DFT results

According to r²SCAN, Ce3ScHf2P6 [C2/m] has a mean Bader basin volume (Ce) of 20.2 Å³, a mean Bader basin volume (Sc) of 10.9 Å³, a mean Bader basin volume (Hf) of 13.9 Å³ and a mean Bader basin volume (P) of 26.5 Å³.

According to r²SCAN with HSE06 band edges, Li_Mg in Mg3SeS2 [Immm] (site at 0 0 0, multiplicity 2, Wyckoff letter a) (remark: further charges may be stable) has a unpaired electrons (charge 0) of 1 and a unpaired electrons (charge -1) of 0.00.

According to r²SCAN with HSE06's shift, Al–Zr–O glass (33.5 at.% Al, 5.4 at.% Zr and 61.1 at.% O) (remark: a learned potential made the glass) has a theoretical Tauc gap of 5.555 eV and a refractive index at 633 nm of 1.785.

According to r²SCAN, Sc2Zn3Ga [Fmmm] has a mean Bader basin volume (Sc) of 11.9 Å³, a mean Bader basin volume (Zn) of 19.1 Å³ and a mean Bader basin volume (Ga) of 21.8 Å³.

At the PBEsol+DMFT level, delafossite PdCoO2 [R-3m] shows a largest lasting moment of a d shell in the paramagnet of 0.061 μB, a largest instantaneous moment of a d shell of 1.031 μB and a mass enhancement of the quasiparticles of 1.220.

At the r²SCAN level, Pr2CoC [Immm] (remark: 4f moments left out) shows a largest atomic moment of 1.07 μB, a magnetisation of 0.00 T, a size of the spin polarisation at Fermi level of 0.00 % and a lead of parallel spins over the best other order of -48 meV per magnetic atom.

At the r²SCAN level, the (001) surface of MgGa2O4 [Pnma] shows a surface energy of 1.18 J/m².

According to Stillinger-Weber (force field), ordered Cd0.75Zn0.25Te [R3m] has a lowest optical phonon at the zone centre (negative if imaginary) of 34.43 cm⁻¹.

At the HSE06 level, BaIrBr6 [R-3m] shows a density of states within about 0.2 eV of the Fermi level of 0.723 states/eV per atom.

At the r²SCAN+U level, Li6FeV3(PO4)6 [P1] shows an energy above hull of 25 meV/atom and a density of 3.06 g/cm³.

At the r²SCAN level, Ag2ZnSiO4 [I-4] shows a mean electron mass of 0.34 electron masses.

At the r²SCAN+rVV10 level, C20H24CuN18O8 [P-1] shows a bulk modulus of 19 GPa.

According to HSE06, Cu3PtZn [C2/c] has an energy of formation of -0.24 eV per atom.

At the r²SCAN+rVV10 level, the (110) surface of PdHg2Sn [Cmce] shows a surface energy of 0.61 J/m².

At the r²SCAN level, Sc2Ni3 [Cmce] shows an elastic constant (C44) of 33.8 GPa, an elastic constant (C55) of 71.1 GPa and an elastic constant (C66) of 20.5 GPa.

According to r²SCAN, Ta5Co [Cmmm] has a resistivity times mean free path along worst axis of 10.2 ×10⁻¹⁶ Ω m² and a spin polarisation of current of -10 %.

At the r²SCAN level, ScCrRu4Ga2 [P4/mmm] shows an electrons per atom (filled shells, Ga 4s) of 1.1, a band centre from the Fermi level (filled shells, Ga 4s) of -7.12 eV, an electrons per atom (filled shells, Ga 4p) of 2.2 and a band centre from the Fermi level (filled shells, Ga 4p) of -3.33 eV.

According to r²SCAN, Ca2Ru2O7 [Fd-3m] has a bulk modulus of 168 GPa.

At the r²SCAN level, Rh3PtAl4 [Pmmm] (P = 3 GPa) shows a lattice constant a of 3.177 Å, a lattice constant b of 4.098 Å, a lattice constant c of 8.193 Å, a density of 9.521 g/cm³, a mean distance to the nearest neighbour of 2.574 Å and a shortest distance from Al to its first shell of neighbours of 2.557 Å.

At the r²SCAN+rVV10 level, NbCu [Pmmn] shows a shear modulus of 58 GPa and a Young's modulus of 157 GPa.

According to r²SCAN+rVV10, SnP2S7 [C2/c] has an energy of formation of -0.32 eV per atom.

At the r²SCAN level, Mo2In8Ga [P4/mmm] shows a net moment of 0.01 μB per atom.

In the lab, Li3P (Na3As type, P63/mmc) shows a density of 1.43 g/cm³ (298 K). According to r²SCAN+rVV10, Li3P [P63/mmc] has a density of 1.62 g/cm³, an energy above competing phases of 68 meV/atom and a cohesive energy of 2.83 eV/atom.

At the r²SCAN level, Rb2TiF8 [C2/m] shows an energy above hull of 41 meV/atom, a cohesive energy of 4.06 eV/atom and a density of 3.12 g/cm³.